Simulation summary

IrPt (I41/amd) | r2SCAN-L | volume of the unit cell 120.6 Å³ | number of atoms in the cell 8
BaZr4Si2 (P42/mnm) | r2SCAN meta-GGA | conventional cell volume 339.1 Å³ | number of atoms in the cell 14
Ta4GeSi (P4/mcc) | DFT (PBEsol) | volume of the unit cell 193.9 Å³ | number of formula units Z 2
Sc3AgAl2 (P4/mmm) | r2SCAN meta-GGA | unit cell volume 117.3 Å³ | number of formula units Z 1
TiW2Ni (P21/m) | r2SCAN meta-GGA | cell volume 1166 Å³ | number of atoms in the cell 80
PdNiSn (P-62m) | r2SCAN meta-GGA | volume of the conventional unit cell (Z = 3) 140.1 Å³ | volume per atom 15.57 Å³
B1 aluminum antimonide | r2SCAN meta-GGA | cell volume V 188.2 Å³ | number of formula units Z 4
antifluorite lithium selenide | SevenNet-l3i5 (machine-learned potential) | cell volume V (Z = 4) 222.8 Å³
KEuPSe4 (P21/m) | B3LYP | conventional cell volume 464.2 Å³ | number of formula units Z 2 | volume per atom 33.16 Å³
Ca4Ni (Pm-3m) | LAK | unit cell volume (Z = 1) 179.4 Å³
Cd2Hg2S3Te (P3m1) | Stillinger-Weber (force field) | volume of the conventional unit cell 215.9 Å³ | number of formula units Z 1
AgZnAuSiTe4 (I-4) | HSE06+D3 | unit cell volume (16 atoms) 449.1 Å³
Zn3InO4 (I-42m) | DFT (PBEsol) | unit-cell volume 207.7 Å³ | number of formula units Z 2
wurtzite zinc telluride (P63mc) | Stillinger-Weber (force field) | unit-cell volume (4 atoms) 113.5 Å³
Ta4Ni2C (Fd-3m) | r2SCAN meta-GGA | volume of the unit cell 1567 Å³ | number of atoms in the cell 112
Ru2PtPdSi4 (Pm) | DFT (PBE) | volume of the unit cell (Z = 1) 114.1 Å³
Re3Co5 (Pmm2) | MACE-MPA-0 (machine-learned potential) | unit cell volume 99.66 Å³ | number of atoms in the cell 8 | volume per atom 12.46 Å³
Y2Pd3CuGe4 (P-4m2) | r2SCAN meta-GGA | unit cell volume (Z = 1) 180.0 Å³
Ni8Rh3 (C2/m) | r2SCAN meta-GGA | unit-cell volume (Z = 2) 255.4 Å³
cobalt aluminide (P3m1) | MACE-MPA-0 (machine-learned potential) | volume of the unit cell 51.47 Å³ | number of formula units Z 2
TiCu4Al (Cmmm) | DFT (PBEsol) | unit cell volume (Z = 2) 151.3 Å³
In2Ga2AlSb5 (C2221) | DFT (PBEsol) | cell volume 1244 Å³ | number of formula units Z 4
Mg2Sc6C (Fm-3m) | HSE06 hybrid DFT | unit cell volume 788.3 Å³ | number of formula units Z 4
SrCa3Zn2 (P4mm) | PET-MAD-S 1.6 (machine-learned potential) | conventional cell volume 191.9 Å³ | number of formula units Z 1 | volume per atom 31.99 Å³